{"formula": "Al1 B5 Sb6", "sg": "Amm2, orthorhombic", "xc": "PET-MAD-S 1.6+D3(BJ) (machine-learned potential)", "unit cell volume (Z = 2) [Å³]": 573.3}
{"formula": "TlBiTe2 (thallium bismuth telluride)", "sg": "R-3m, rhombohedral", "xc": "r2SCAN+rVV10", "unit cell volume (hexagonal axes, 12 atoms) [Å³]": 416.3, "volume per atom [Å³]": 34.69}